C4Br2F6Te (C2/c) by HSE06+D3 → volume of the unit cell (Z = 4) 1003 Å³
Mg49Ge17Bi6Sb4 (F-43m, cubic) by hybrid DFT (HSE06) → unit cell volume (Z = 4) 7405 Å³, volume per atom 24.36 Å³
BeGe2O5 (Pnnm) by DFT (r2SCAN) → unit cell volume 332.8 Å³, number of atoms in the cell 32, volume per atom 10.40 Å³
Pb3SiC2 (P3m1, trigonal) by r2SCAN+rVV10 → unit cell volume (Z = 1) 121.9 Å³
Hf2ReS3Te3 (P3m1, trigonal) by vdW-DF3-opt2 → unit cell volume 220.4 Å³, number of atoms in the cell 9
CdHg4Se2Te3 (I-4m2, tetragonal) by DFT (r2SCAN) → cell volume V (20 atoms) 660.4 Å³
SmScSb (I4/mmm, tetragonal) by DFT (r2SCAN) → volume of the conventional unit cell 327.4 Å³, number of atoms in the cell 12
CaLaTi4Ir6 (I4/mmm) by PET-MAD-S 1.6 (machine-learned potential) → conventional cell volume 409.7 Å³, number of atoms in the cell 24, volume per atom 17.07 Å³